Within r2SCAN+rVV10, Co3Mn4S6Br2 [#115] is found to have a ΔHf of -0.9 eV per atom.
Within r2SCAN+rVV10, InOCl (indium oxychloride) [#59] is found to have a ΔHf of -1.7 eV per atom.
Within r2SCAN, the V-Co-Pt compound VCo5Pt2 [#47] is found to have a ΔHf of -0.2 eV per atom.
CuFeBr4 [P-42c] was studied in HSE06, where its ΔHf equals -0.8 eV per atom.
Within r2SCAN, the Sr-Au-Ga compound SrAu2Ga5 [#99] is found to have a ΔHf of -0.5 eV per atom.
PbS (lead(II) sulfide) [#63] was studied in PBEsol, where its ΔHf equals -0.5 eV per atom. Experimentally, PbS (Fm-3m) has a formation enthalpy of -100.4 kJ/mol, or -0.5203 eV/atom (298 K).
Within r2SCAN+rVV10, RbGaSb2 [P21/m] is found to have a ΔHf of -0.3 eV per atom.
LiSr2MnH6 (lithium strontium manganese hydride) [#164] was studied in r2SCAN+rVV10, where its ΔHf equals -0.5 eV per atom.